Calculated properties

At the DFT-PBEsol level, Au3Rh in Pm-3m shows a unit cell volume (Z = 1) of 64.35 Å³.

At the DFT-r2SCAN level, AlSiTe in R-3m shows a conventional cell volume (hexagonal axes) of 503.5 Å³ and a number of formula units Z of 6.

At the r2SCAN+D3(BJ) level, C<sub>8</sub>H<sub>7</sub>NS<sub>2</sub> in P2<sub>1</sub> shows a cell volume (36 atoms) of 396.1 Å³ and a volume per atom of 11.00 Å³.

At the PET-OMat-S (machine-learned potential) level, RuNi<sub>3</sub>Al<sub>4</sub> in P4/mmm shows a unit cell volume (Z = 1) of 99.70 Å³.

At the PET-OMAD-S (machine-learned potential) level, AgGaTe<sub>2</sub> in I-42d shows a volume of the unit cell (Z = 4) of 480.1 Å³.

At the SevenNet-0 (machine-learned potential) level, Cs<sub>4</sub>NiAs<sub>2</sub>Cl<sub>12</sub> in R-3m shows a unit cell volume (hexagonal axes, 57 atoms) of 1783 Å³ and a volume per atom of 31.28 Å³.

At the r2SCAN+U level, Sr2V3O8 in C2/m shows a volume of the unit cell (Z = 2) of 339.8 Å³.

According to PET-OMat-S (machine-learned potential), HfFe5 in F-43m has a unit-cell volume (24 atoms) of 309.8 Å³ and a volume per atom of 12.91 Å³.